CsTbS2 [C2/c]
functional: r2SCAN meta-GGA
conventional cell volume (Z = 4): 581.9 Å³